Simulation summary

1. Br₄Cl₂In₂Np (space group C2/m): r2SCAN+U number of electrons in occupied 4p states per Br atom 5.3, occupied Br 4p band centre relative to the VBM -1.87 eV, number of electrons in occupied 3p states per Cl atom 5.3, occupied Cl 3p band centre relative to the VBM -2.29 eV
2. 6H-CSi (space group P6₃mc), p-type conduction: PBEsol on HSE06 bands+SOC a-axis conductivity mass at room temperature 1.2 m0, m*_cond (∥ c, 300 K) 1.5 m0
3. Ag₅Y₃ (space group P-62m): r2SCAN absorptive part of the interband relative permittivity at 3 eV 6.2, absorptive part of the interband relative permittivity at 5 eV 5.4
4. Ti3B4 (space group Immm): r2SCAN absorptive part of the interband relative permittivity at 3 eV 16, absorptive part of the interband relative permittivity at 5 eV 8.4
5. AcCs₄O₄ (space group C2/m): r2SCAN+rVV10 avg. Bader charge (Cs) 0.77 e, avg. Bader charge (Ac) 2.20 e, avg. Bader charge (O) -1.32 e
6. Ag₅Se₂Te₂ (space group C2/m): r2SCAN+rVV10 bare plasma frequency ω_pl 2.42 eV, v_F,rms 4.14 ×10⁵ m/s, ρ_0 × λ 38.2 ×10⁻¹⁶ Ω m², ħω_p,min 1.25 eV, maximum plasma energy ħω_p 3.01 eV, resistivity scaling figure of merit ρλ for the best axis 22.5 ×10⁻¹⁶ Ω m²
7. Cd3BeS4 (space group P-43m), Cd vacancy: HSE06 transition level ε(+2/-1) measured from the VBM 1.08 eV, transition level ε(+2/-1) measured down from the CBM 1.68 eV, transition level ε(-1/-2) measured from the VBM 1.10 eV, transition level ε(-1/-2) measured down from the CBM 1.66 eV
8. AgAl₄InTe₈ (space group C2): r2SCAN+rVV10 and r2SCAN stiffness matrix element C11 58.3 GPa, stiffness matrix element C12 28.0 GPa, stiffness matrix element C13 12.6 GPa, stiffness matrix element C22 48.7 GPa, stiffness matrix element C23 27.8 GPa, stiffness matrix element C33 58.1 GPa
9. (100)-oriented C₆H₈Cl₂CuN₂ surface (space group C2/m), H₂Cl termination above 2 H, from the bulk band edges: r2SCAN+rVV10 E_vac − E_CBM 4.85 eV
10. Cu₂MnS₃ (space group Fdd2): r2SCAN average volume of copper atoms by Bader partitioning 13.0 Å³, average volume of manganese atoms by Bader partitioning 12.4 Å³, average volume of sulfur atoms by Bader partitioning 23.6 Å³
11. C₂Mg (space group P4₂/mnm), rhodium atom occupying a magnesium lattice site, substituted fraction x = 1/16: WC total spin magnetic moment of the cell 1 Bohr magnetons, max. atomic spin moment m_s 0.739 Bohr magnetons
12. a-As–Te–Se (50 at.% As, 16 at.% Te and 34 at.% Se): r2SCAN+rVV10 (remark: a learned potential made the glass) ρ 4.764 g/cc, E 17.129 GPa, CN_avg 2.510, bond length (mean) 2.498 Å, ΔE_form 0.028 eV per atom